DFT results

As1 Ni1 P1 (space group No. 29) was studied in MACE-MPA-0 (machine-learned potential), where its unit cell volume (Z = 4) equals 178.4 Å³.

Within SevenNet-l3i5 (machine-learned potential), Ba1 Bi1 O6 Pt1 (space group No. 162) is found to have a cell volume V (18 atoms) of 304.3 Å³.

ordered Cd0.5Hg0.5O (space group No. 194) was studied in MS2, where its unit cell volume (8 atoms) equals 132.7 Å³ and its volume per atom equals 16.59 Å³.

Within HSEsol, Ba1 Se3 Ti1 (space group No. 186) is found to have a cell volume V of 254.2 Å³ and a number of atoms in the cell of 10.